Simulation summary

Compound, Symmetry, System, Functional, Result
Pt3Cd2Cu, P-3m1, -, HISS, volume per atom 16 A^3/atom
HgSbP, P3m1, 300 K, r2SCAN+rVV10, 50% quantile of the κL-weighted phonon frequency distribution for a 100 nm grain size 51 cm^-1; 90% quantile of the κL-weighted phonon frequency distribution for a 100 nm grain size 218 cm^-1
stenonite (Sr₂Al(CO₃)F₅), -, -, DFT (r2SCAN), electron effective mass me* at 6° from a 1.6 m₀; electron effective mass at 6° from the normal to the ab plane 2.2 m₀; electron m* (∥ b) 3.2 m₀
chalcopyrite BeSiAs₂(1 0 1) slab, I4̄2d, "terminated by a half layer of As, with Be beneath, from the bulk band edges", hybrid DFT (HSE06), surface ionization potential 5.1 eV
ordered Mo₃Ge₀.₇₅Si₀.₂₅, Pmmm, -, DFT (r2SCAN), main component Vzz of the EFG tensor at Si -0.24 ×10²¹ V/m²; asymmetry parameter of the electric field gradient at Si 0.25
Pa₂SeCl₈, C2/m, -, r2SCAN+rVV10, mh* along b 8.9 m₀; hole mass along an axis tilted 16° from [101̄] 13 m₀; hole effective mass mh* at 22° from the (100) normal 36 m₀
Na₂YbWO₄(PO₄), Ibca, -, r2SCAN shifted to the HSE06 gap, "na(589 nm) 1.61; refractive index along the b axis at 589 nm 1.65; n (E ∥ c, λ = 589 nm) 1.62"
Ba₃W₂O₉, R3̄c, -, DFT (r2SCAN), electron polaron coupling constant α 7.15; hole Fröhlich coupling constant 7.92; mean polar LO phonon energy 44 meV